Computed values

Q: What does DFT-r2SCAN give for Ga1 In1 Mg1 Y1 (space group Pmmm, #47)?
A: The energy above the convex hull is 58 meV per atom, the cohesion energy is 3.26 eV/atom, the DOS at the Fermi level is 0.29 per eV per atom, the bare Sommerfeld coefficient is 2.72 mJ/(mol K²) and the mass per unit volume is 5.59 g/cm³.

Q: What does r2SCAN+rVV10 give for Cl2 Nb1 Se2 (space group P-1, #2)?
A: The vib. entropy (50 K) is 17.0 J/(mol K), the vib. entropy (100 K) is 51.5 J/(mol K), the vib. entropy (200 K) is 113.5 J/(mol K), the vib. entropy (298 K) is 157.5 J/(mol K), the vib. entropy (600 K) is 241.0 J/(mol K) and the vib. entropy (1000 K) is 303.5 J/(mol K).